| Crystal | Case | Theory | Remark | Equilibrium charge state over the whole gap [e] |
|---|---|---|---|---|
| tetragonal SnO | potassium–vacancy complex (K$_{\mathrm{Sn}}$–v$_{\mathrm{O}}$) | HSE06 | shallow levels aren't counted | 1 |
| O1 Zn1 | gallium atom occupying a zinc lattice site (Ga$_{\mathrm{Zn}}$) | HSE06 | shallow levels aren't counted | 1 |
| beta-Ga$_{2}$O$_{3}$ | germanium–tin complex (Ge$_{\mathrm{Ga}}$–Sn$_{\mathrm{Ga}}$) | HSE06 | shallow levels aren't counted | 2 |
| Si | indium–sodium complex (In$_{\mathrm{Si}}$–Na$_{\mathrm{i}}$) | HSE06 | shallow levels aren't counted | 0 |